Calculated properties

[r2SCAN] CoCuNiS₄ (space group Imma, #74): closest Co–S contact distance = 2.25 angstrom, closest Cu–S contact distance = 2.25 angstrom, closest Ni–S contact distance = 2.27 angstrom
[LDA] Pt₂Re (space group P3̄m1, #164), (0001) slab: surface energy = 1.94 J/m^2
[r²SCAN+rVV10] CrNp₃Se₈Tl₃ (space group R3̄m, #166): maximum spin moment within an atomic sphere = 3.49 Bohr magnetons
[r²SCAN with HSE06 band edges] beta-MgMoO₄, Cl replacing O, 8j position, fractional coordinates 0.14, 0.36, 0.61, at the defect's most favourable allowed chemical potentials: ΔH_f (E_F = E_VBM + E_g/2) = 0.68 eV
[r²SCAN shifted to the HSE06 gap] EuK₃O₈P₂ (space group P2₁/m, #11): RI (long-wavelength limit) = 1.66, high-frequency relative permittivity = 2.74, n(589 nm) = 1.70, static electronic birefringence = 0.057, birefringence (λ = 589 nm) = 0.093, constringence = 12
[r2SCAN] ordered AgBSe₀.₅S₁.₅ (space group C2, #5), single Ag ↔ B site swap, charge: 0 (remark: ends as another defect, in which an exchanged atom lies far from the site that it was given): formation energy of a close antisite pair = 2.74 eV
[r²SCAN+rVV10] OSe₃Te (space group P1, #1): shear modulus of elasticity = 5.0 GPa, Young's modulus = 13.2 GPa, Poisson ratio (ν) = 0.31, calculated density = 4.64 g/cc, bulk modulus (K) = 11.0 GPa, universal elastic anisotropy index = 4.8
[GFN1-xTB (tight binding)] 2H-CSi (space group P6₃mc, #186), +2.4% equibiaxial strain in (112̄0), other strain components zero: E(ε) − E(0) = 19.77 meV/atom, mean in-plane normal stress in the tension-positive convention = 11.11 GPa
[HSE06+D3] Ge₃LiSbTe₅ (space group R3m, #160): atomic volume = 25.6 Å³/atom
[r²SCAN with HSE06 band edges] AgAsO₅Sn (space group C2/c, #15), Al replacing Sn (remark: further charges may be stable): no. of unpaired electrons for defect charge 0 = 1, no. of unpaired electrons for defect charge -1 = 0.00
[r²SCAN shifted to the HSE06 gap] NaCuHg2F8 (space group Cmmm): calculated onset energy in excess of the band gap E_g = 0.04 eV, direct absorption onset at α = 10 μm⁻¹ = 2.78 eV, α at 589 nm (direct transitions only) = 0.00 per μm, ideal PCE at 0.5 μm absorber thickness (direct transitions only) = 10.1 %
[r²SCAN+rVV10 shifted to the HSE06 gap] defect stannite In₂Se₄Zn: calculated onset energy in excess of the band gap E_g = 0.05 eV, direct absorption onset at α = 10 μm⁻¹ = 3.02 eV, α at 589 nm (direct transitions only) = 2.8 per μm, ideal PCE at 0.5 μm absorber thickness (direct transitions only) = 24.5 %